Q: What does hybrid DFT (HSE06) give for Li7N2Cl in C2/c?
A: The calculated minimum direct band gap is 2.31 eV.